| Compound | Symmetry | Functional | Result |
|---|---|---|---|
| YCuSe₂ | #113 | r²SCAN | unit cell volume (8 atoms) 186.2 Å³ |
| LaLuV2O8 | I-4m2 | r²SCAN | unit cell volume 334.9 Å³; number of formula units Z 2 |
| AgAsSe₂ | #166 | r²SCAN | unit cell volume (hexagonal axes, Z = 3) 257.2 Å³ |
| SrCa₂F₆ | #164 | PBE | unit cell volume 136.0 Å³; number of atoms in the cell 9 |
| CuCdGaS₃ | #122 | r²SCAN | unit cell volume (Z = 8) 992.2 Å³ |
| TaVN2 | P-6 | PBE | unit cell volume (12 atoms) 126.3 Å³ |
| Cu₂HgSnS₄ | #31 | optB88-vdW | unit cell volume 358.7 Å³; number of formula units Z 2; volume per atom 22.42 Å³ |
| LaNi5Al7 | Imm2 | r²SCAN | unit cell volume (26 atoms) 371.5 Å³ |
| Ag₂CdSnTe₂Se₂ | #42 | r2SCAN+rVV10 | unit cell volume 970.2 Å³; number of atoms in the cell 32 |
| BeZn₃Se₄ | #121 | PET-OMat-S+D3(BJ) (machine-learned potential) | unit cell volume (Z = 2) 336.1 Å³ |
| SrSnO3 | R-3c | TPSS | unit cell volume (hexagonal axes, 30 atoms) 408.5 Å³ |
| Mg₂Pd₃Pb | #12 | r²SCAN | unit cell volume 204.8 Å³; number of formula units Z 2 |
| Ti₂ZnAl₂Ga | #10 | r²SCAN | unit cell volume 92.38 Å³; number of atoms in the cell 6 |
| MgInVS₄ | #74 | r²SCAN | unit cell volume (28 atoms) 585.5 Å³; volume per atom 20.91 Å³ |
| InBi | P4/mmm | PBEsol | unit cell volume 57.24 Å³; number of atoms in the cell 2; volume per atom 28.62 Å³ |
| LaWN3 | R3c | PBE | unit cell volume (hexagonal axes, Z = 6) 393.0 Å³; volume per atom 13.10 Å³ |
| HfV₃S₆ | #148 | HSE03 | unit cell volume (hexagonal axes, Z = 6) 1170 Å³; volume per atom 19.49 Å³ |
| TiSi₃C₄ | #156 | rev-vdW-DF2 | unit cell volume 88.68 Å³; number of atoms in the cell 8 |
| RbGeSiH | #31 | r²SCAN | unit cell volume (Z = 2) 182.3 Å³; volume per atom 22.79 Å³ |
| MgCdZn₂O₄ | #38 | PBE | unit cell volume (16 atoms) 223.1 Å³ |
| Mg₃Hf₂ | #166 | SevenNet-l3i5 (machine-learned potential) | unit cell volume (hexagonal axes) 346.7 Å³; number of formula units Z 3 |
| NaLiO | #194 | vdW-DF3-opt2 | unit cell volume 63.06 Å³; number of formula units Z 2; volume per atom 10.51 Å³ |
| ThPaPt2 | P21/m | r²SCAN | unit cell volume (8 atoms) 194.2 Å³; volume per atom 24.27 Å³ |
| Y₃BiSe₄F₄ | #156 | rVV10 | unit cell volume (12 atoms) 238.7 Å³ |